Calculations on the cesium thorium chloride Cs₂ThCl₆ (P3̄m1) with r2SCAN+rVV10 yield a volume of the conventional unit cell of 293.9 Å³, a number of atoms in the cell of 9 and a volume per atom of 32.66 Å³. With r²SCAN, we obtain for YMnPt (P-62m) a volume of the conventional unit cell of 182.3 Å³ and a number of formula units Z of 3. With PET-OMat-S (machine-learned potential), we obtain for GeSi₂ (C2/m) a volume of the conventional unit cell (Z = 4) of 256.6 Å³. Calculations on In₈Ga₃Bi₂ intermetallic (C2/m) with r²SCAN yield a volume of the conventional unit cell of 684.1 Å³ and a number of formula units Z of 2. Calculations on the calcium zinc arsenide CaZn₅As₄ (P3̄m1) with GGA-PBEsol yield a volume of the conventional unit cell (10 atoms) of 191.2 Å³ and a volume per atom of 19.12 Å³. With r²SCAN, we obtain for Mo₂YSi₂C (P4/mmm) a volume of the conventional unit cell (6 atoms) of 93.38 Å³. With r2SCAN+D3(BJ), we obtain for the lithium zinc aluminum selenide LiZn₂AlSe₄ (I4̄) a volume of the conventional unit cell of 356.4 Å³ and a number of formula units Z of 2. Calculations on Co₂CuAl₃ intermetallic (C2/m) with r²SCAN (remark: doubtful) yield a volume of the conventional unit cell of 287.0 Å³ and a number of atoms in the cell of 24. Calculations on CdCl2-type CdBr2 (R-3m) with PBE+D3(BJ) yield a volume of the conventional unit cell (hexagonal axes) of 261.4 Å³, a number of atoms in the cell of 9 and a volume per atom of 29.05 Å³. Calculations on MgB4 (Pnma) with MACE-MPA-0 (machine-learned potential) yield a volume of the conventional unit cell (20 atoms) of 177.4 Å³ and a volume per atom of 8.870 Å³. Calculations on Fe3Ni (Cmmm) with EAM (force field) yield a volume of the conventional unit cell (Z = 2) of 93.28 Å³. With rev-vdW-DF2, we obtain for CdI2-type stannic selenide a volume of the conventional unit cell (3 atoms) of 78.81 Å³ and a volume per atom of 26.27 Å³. Calculations on Y7Fe2Se2 (Imm2) with r²SCAN yield a volume of the conventional unit cell (Z = 2) of 556.4 Å³ and a volume per atom of 25.29 Å³. Calculations on O3-ScNaO₂ with MACE-MPA-0 (machine-learned potential) yield a volume of the conventional unit cell (hexagonal axes) of 145.8 Å³, a number of formula units Z of 3 and a volume per atom of 12.15 Å³. Calculations on ZnMg₅S₄TeSe (Pm) with r²SCAN yield a volume of the conventional unit cell of 290.0 Å³ and a number of atoms in the cell of 12. With HSE06+D3, we obtain for the barium lead oxide Ba₃PbO₄ (P4mm) a volume of the conventional unit cell (Z = 1) of 159.5 Å³.